Simulation summary

Formula; Space group; Case; Functional; Remark; Result
Pb0.75Rh0.25O2; #136; random solid solution; DFT (r2SCAN); -; "heat of mixing 47.4 meV/atom; interaction parameter of mixing Ω_mix 0.758 eV per shared site; net spin moment ms 0.09 μ_B/atom; ρ 8.95 g/cm³; volume in excess of the Vegard's law prediction 0.5 %"
V4O5F7; #1; -; r2SCAN+U; -; "C44 69.2 GPa; C55 73.7 GPa; C66 42.7 GPa; C14 -33.0 GPa; C15 3.6 GPa; C16 -0.4 GPa"
ZnTiN2; Pna21; holes; HSE06+SOC; -; "max. power factor/τ (T = 300 K) 23 ×10¹⁰ W/(m K² s); max. power factor/τ (T = 600 K) 49 ×10¹⁰ W/(m K² s); max. power factor/τ (T = 900 K) 65 ×10¹⁰ W/(m K² s)"
Y4SiPSe2; #10; -; DFT (r2SCAN); -; E_f -1.8 eV per atom
TaW6Ru; P4/mmm; -; DFT-PBEsol; -; "second-order elastic constant C33 470.3 GPa; second-order elastic constant C44 133.7 GPa; Hill-averaged Poisson ratio 0.315; polycrystalline P-wave velocity 5.105 km s⁻¹; isotropic aggregate VS 2.653 km s⁻¹; θD from elastic constants 353.4 K"
4H-silicon carbide; -; B_C defect, site 2a at 0 0 0.19; hybrid DFT (HSE06); further charges may be stable; FWHM at 300 K of the luminescence from electron capture by a centre of charge 0 0.46 eV
PbCuAs2O7; P21/c; -; r2SCAN+U; -; "mean net atomic charge of Pb from Bader analysis 1.56 e; mean net atomic charge of Cu from Bader analysis 1.29 e; mean net atomic charge of As from Bader analysis 2.82 e; mean net atomic charge of O from Bader analysis -1.21 e"
Ga8Te3Se4S; #1; As_Se defect (site 3 of 4), 1 in 8; HSE06+D3(BJ); doubtful: the cell isn't fully relaxed; substitutional energy 1.7 eV
ZrZnIn intermetallic; #38; -; DFT (r2SCAN); -; "real part of the dielectric constant at a wavelength of 633 nm 4.1; imaginary dielectric function ε2(633 nm) 16"
spinel ZnY2Se4; -; Li_Zn defect; r2SCAN+rVV10 with HSE06 band edges; -; "acceptor ionization energy (0/-1) 0.05 eV; (0/-1) acceptor level below the conduction band 1.01 eV"
MgCoGa intermetallic; #91; (100) slab; DFT (r2SCAN); -; specific surface energy 1.2 J m-2
sodium titanium bromide NaTiBr4; #10; -; r2SCAN+U+rVV10; -; net magnetization 0.069 T
La6ZnAl5; Cmmm; -; DFT (r2SCAN); -; ρ 5.18 g/cm³
ordered In0.4Ga0.6Sb; #119; neutral V_Ga defect (site 2 of 2), 30-atom cell, from the pure elements; hybrid DFT (HSE06); doubtful: it includes the strain energy of another functional's geometry; formation enthalpy 3.1 eV
lanthanum aluminum germanide La3Al2Ge2; #12; -; DFT (r2SCAN); -; "mean net atomic charge of La from Bader analysis 1.34 e; mean net atomic charge of Al from Bader analysis -0.16 e; mean net atomic charge of Ge from Bader analysis -1.86 e"
cadmium platinum plutonium oxide CdPtPuO6; #163; -; DFT (r2SCAN); -; volume per atom 13 Å³/atom